{"formula": "NaCl", "source": "experimental", "bulk modulus [GPa]": 24.9}
{"formula": "Al (polycrystal, rolled)", "source": "experimental", "bulk modulus [GPa]": 70}